Simulation summary

Crystal & Space group & Functional & Remark & Result \\
\hline
rhombohedral Sc4NiCu2Zn & R-3m & r2SCAN & - & unit cell volume (hexagonal axes, 24 atoms) 407.3 Å³; volume per atom 16.97 Å³ \\
Mn3N2 & I4/mmm & PBEsol & - & unit-cell volume (Z = 2) 92.77 Å³ \\
L12 LiAl3 & - & r2SCAN+rVV10 & - & cell volume 63.80 Å³; number of atoms in the cell 4 \\
orthorhombic AsNO & I2_12_12_1 & vdW-DF2 & - & volume of the unit cell 193.2 Å³; number of atoms in the cell 12 \\
tetragonal Sr4As2O & I4/mmm & revPBE & - & unit cell volume (14 atoms) 403.5 Å³ \\
monoclinic Cs4SnGeI11Cl & Cm & r2SCAN+D3(BJ)-ATM & - & volume of the conventional unit cell 1544 Å³; number of formula units Z 2 \\
monoclinic Sn3Sb2Se & P2_1/c & r2SCAN+rVV10 & - & volume of the unit cell (Z = 4) 671.3 Å³ \\
rhombohedral NdPt2Al & R-3m & PBE & - & volume of the unit cell (hexagonal axes, 36 atoms) 680.4 Å³ \\
NiSO4 & Cmcm & r2SCAN+rVV10 & - & unit cell volume 250.6 Å³; number of formula units Z 4 \\
tetragonal MnAlGe & I4mm & PBEsol & - & unit cell volume (Z = 2) 76.79 Å³; volume per atom 12.80 Å³ \\
TiIrGe & P-6m2 & r2SCAN+SOC & - & conventional cell volume 44.88 Å³; number of atoms in the cell 3 \\
tetragonal Al2NP & P-4m2 & r2SCAN & - & volume of the unit cell 117.3 Å³; number of formula units Z 2 \\
triclinic Bi6Zr9Te16 & P-1 & r2SCAN+rVV10 & - & volume of the unit cell 1001 Å³; number of formula units Z 1 \\
orthorhombic BaPbO3 & - & LDA & - & cell volume V (Z = 4) 303.5 Å³; volume per atom 15.18 Å³ \\
orthorhombic Li2MgI4 & Cmmm & LAK & - & volume of the conventional unit cell (14 atoms) 447.9 Å³ \\
KBiHf2O6 & Pmm2 & PET-OMat-S (machine-learned potential) & - & cell volume V 143.5 Å³; number of atoms in the cell 10; volume per atom 14.35 Å³ \\
Ba2OTe & P4/nmm & HSE06 & - & conventional cell volume 298.4 Å³; number of atoms in the cell 8 \\
YZrSb2 & C2/m & PBEsol & - & unit-cell volume 208.8 Å³; number of formula units Z 2 \\
cubic NiGe & P2_13 & PET-OMat-S (machine-learned potential) & - & unit-cell volume 105.4 Å³; number of atoms in the cell 8; volume per atom 13.17 Å³ \\
WS3 & Cmcm & r2SCAN & - & unit cell volume 602.8 Å³; number of atoms in the cell 16 \\
orthorhombic GdCo2IrPt2 & Imma & PBEsol & - & conventional cell volume 378.7 Å³; number of formula units Z 4 \\
rhombohedral YSc2AlN4 & R3m & r2SCAN & - & unit cell volume (hexagonal axes, 24 atoms) 273.4 Å³ \\
Fe2B & I4/mcm & PET-OMat-S (machine-learned potential) & - & unit cell volume 108.3 Å³; number of formula units Z 4 \\
rhombohedral Mg3Hg5Se2Te6 & R3m & PET-OMat-S (machine-learned potential) & - & unit-cell volume (hexagonal axes) 1645 Å³; number of formula units Z 3 \\
B2 MgLa & Pm-3m & LDA & - & volume of the conventional unit cell 59.52 Å³; number of formula units Z 1 \\
hexagonal CaLaScCu6 & P6/mmm & PET-OMat-S (machine-learned potential) & - & unit cell volume (18 atoms) 334.6 Å³; volume per atom 18.59 Å³ \\
tetragonal KLaSn2O6 & P4/mmm & r2SCAN+rVV10 & - & unit cell volume 132.7 Å³; number of atoms in the cell 10 \\
HgMnTe2 & P3m1 & PET-OMat-S (machine-learned potential) & not the ground state & unit cell volume (4 atoms) 136.9 Å³; volume per atom 34.23 Å³ \\
tetragonal CoSbO4 & I4_1md & HSE06 & - & conventional cell volume 242.2 Å³; number of formula units Z 4 \\
orthorhombic Sr2Au2ZnSi5 & Amm2 & mBEEF & - & volume of the unit cell (20 atoms) 390.4 Å³ \\
monoclinic Sc2AlBN4 & Pm & PBEsol & - & cell volume 78.58 Å³; number of atoms in the cell 8 \\
rhombohedral Cd4Zn3SeTe6 & R3m & PBE & - & volume of the conventional unit cell (hexagonal axes, Z = 3) 1364 Å³; volume per atom 32.47 Å³ \\